DFT results

| Formula | Space group | Functional | Result |
|---|---|---|---|
| Sc5SiTe4 | R-3m | r2SCAN+rVV10 | unit cell volume (hexagonal axes) 731.4 Å³; number of formula units Z 3; volume per atom 24.38 Å³ |
| Y2ZrCu6 | P6/mmm | r2SCAN+D3(BJ)-ATM+SOC | unit cell volume (Z = 1) 152.1 Å³ |
| Y5As4S | Immm | r2SCAN | unit-cell volume 480.0 Å³; number of atoms in the cell 20 |
| SnTl2Se2O8 | R-3m | r2SCAN | unit cell volume (hexagonal axes) 636.8 Å³; number of atoms in the cell 39 |
| Cu1 Sn1 Ti2 | #40 | r2SCAN | volume of the conventional unit cell (Z = 4) 271.5 Å³ |
| Ca3 Mg4 Y1 | #123 | r2SCAN | volume of the conventional unit cell 242.8 Å³; number of formula units Z 1 |
| PbSb2O6-type CaSb2O6 | P-31m | HSE06 | volume of the unit cell 120.6 Å³; number of formula units Z 1; volume per atom 13.40 Å³ |
| Li1 O5 P1 V1 | #1 | r2SCAN+U | conventional cell volume 169.1 Å³; number of atoms in the cell 16 |
| Cs2 P1 Sb1 Sn2 | #156 | LDA | cell volume V (6 atoms) 210.8 Å³ |
| rock-salt ScC | #225 | r2SCAN | unit cell volume (8 atoms) 102.4 Å³ |
| NbIrAl2 | P4/mmm | r2SCAN | cell volume V (Z = 1) 60.06 Å³ |
| Pb1 S2 Sn1 | #166 | LDA | volume of the conventional unit cell (hexagonal axes, Z = 3) 293.0 Å³; volume per atom 24.42 Å³ |
| Al1 C1 N1 Nb1 | #156 | r2SCAN | unit-cell volume (Z = 1) 50.19 Å³ |
| ordered Ge₀.₂₅Si₀.₇₅ | #10 | r2SCAN | unit-cell volume 165.6 Å³; number of atoms in the cell 8 |
| chalcostibite CuSbS2 | Pnma | r2SCAN+D3(BJ)-ATM | unit cell volume (Z = 4) 329.0 Å³ |
| Hf2 O6 Sn1 | #164 | PBEsol | volume of the conventional unit cell (Z = 1) 96.34 Å³ |
| FeB-type TiSi | - | PET-OMat-S (machine-learned potential) | unit-cell volume 123.9 Å³; number of atoms in the cell 8 |
| F6 K1 N1 Rb2 | #225 | HSE06 | cell volume V 646.5 Å³; number of formula units Z 4; volume per atom 16.16 Å³ |
| Co1 Cu2 Ni4 Pt1 | #156 | CHGNet 0.3.0 (machine-learned potential) | volume of the conventional unit cell 190.2 Å³; number of formula units Z 2 |
| Al1 Ca1 N3 Si1 | #7 | r2SCAN | unit-cell volume 140.6 Å³; number of formula units Z 2 |
| β′-TiNi₂Al | - | r2SCAN | cell volume V 199.8 Å³; number of atoms in the cell 16 |
| Mg2GePbP4 | I-4 | PBEsol | volume of the unit cell 384.6 Å³; number of formula units Z 2 |
| Cd1 Li2 Mn3 O8 | #166 | PBE | unit cell volume (hexagonal axes, Z = 3) 481.8 Å³; volume per atom 11.47 Å³ |
| BeCo | Pm-3m | TPSS | unit cell volume (Z = 1) 17.07 Å³ |